We ran r²SCAN on Ga$_{2}$AgHf (space group P4/mmm) and found that its bare conduction-electron plasma energy E$_{p}$ is 5.42 eV, its smallest principal Drude plasma energy ħω_p is 5.00 eV, its first (lowest) plasmon energy is 14.16 eV, its solar absorptance of an opaque sample is 42 %, its light transmittance τ$_{v}$ of a 10 nm layer is 18 % and its width of the hyperbolic region is 0.00 eV.

We ran r²SCAN on Pd$_{10}$LaCa (space group Pmmm) and found that its bare conduction-electron plasma energy E$_{p}$ is 4.23 eV, its smallest principal Drude plasma energy ħω_p is 3.56 eV, its first (lowest) plasmon energy is 7.78 eV, its LSPR quality factor −ε′/ε″ (λ = 633 nm) is 0.34, its solar absorptance of an opaque sample is 37 % and its light transmittance τ$_{v}$ of a 10 nm layer is 24 %.

We ran r²SCAN on Rh$_{3}$PaH (space group Pm-3m) and found that its bare conduction-electron plasma energy E$_{p}$ is 4.71 eV, its first (lowest) plasmon energy is 11.42 eV, its solar absorptance of an opaque sample is 50 %, its light transmittance τ$_{v}$ of a 10 nm layer is 29 % and its mean imaginary part of the interband dielectric function from 800 to 2500 nm is 20.

We ran r²SCAN on AlAg$_{5}$Mg$_{4}$ (space group P4/mmm) and found that its bare conduction-electron plasma energy E$_{p}$ is 7.60 eV, its smallest principal Drude plasma energy ħω_p is 7.25 eV, its first (lowest) plasmon energy is 8.60 eV, its LSPR quality factor −ε′/ε″ (λ = 633 nm) is 0.44, its solar absorptance of an opaque sample is 22 % and its light transmittance τ$_{v}$ of a 10 nm layer is 16 %.